First-principles data

monoclinic Li2MnUCl8 [P2/m, no. 10] | r2SCAN+U+rVV10 | electron effective mass m*: 18.00 m₀
scheelite-type LuVO4 [I41/a] | mTASK | electron effective mass m*: 2.39 m₀
orthorhombic CsLuScF7 [Amm2, no. 38] | DFT-r2SCAN (remark: doubtful) | electron effective mass m*: 3.85 m₀
monoclinic Na2Al2SSe3 [C2, no. 5] | DFT-PBEsol | electron effective mass m*: 0.23 m₀
monoclinic Tl5US5 [C2/m, no. 12] | r2SCAN+rVV10 | electron effective mass m*: 3.70 m₀
orthorhombic Sr2CaNpN4 [Fmm2, no. 42] | DFT-r2SCAN | electron effective mass m*: 4.10 m₀
orthorhombic Bi2ZrO5 [Pnma, no. 62] | DFT-r2SCAN | electron effective mass m*: 0.45 m₀
trigonal CsYSnCl6 [P312, no. 149] | DFT-PBEsol (remark: doubtful) | electron effective mass m*: 2.18 m₀